Simulation summary

Rb<sub>2</sub>MgZnF<sub>6</sub> (P4/mmm, #123) / r2SCAN meta-GGA / depth of the self-trapped hole's level 2.88 eV / hole self-trapping energy 1.12 eV
Mg(CH5N3)6(BH4)2 (R-3) / r2SCAN+rVV10 / depth of the self-trapped hole's level 2.06 eV / hole self-trapping energy 0.764 eV